DFT results

## cubic Ir7Ga (Fm-3m)
r2SCAN results
hull distance: 20 meV per atom
cohesive energy per atom: 6.68 eV atom⁻¹
density of states at the Fermi level: 0.70 per eV per atom
unenhanced Sommerfeld coefficient γ: 13.20 mJ/(mol K²)
mass density: 20.71 g/cc
formation energy with SOC: -0.097 eV atom⁻¹

## tetragonal Ca2Pt3AlGe4 (P-4m2)
r2SCAN results
hull distance: 84 meV per atom
cohesive energy per atom: 4.80 eV atom⁻¹
density of states at the Fermi level: 0.39 per eV per atom
unenhanced Sommerfeld coefficient γ: 9.3 mJ/(mol K²)
mass density: 8.69 g/cc
formation energy with SOC: -0.754 eV atom⁻¹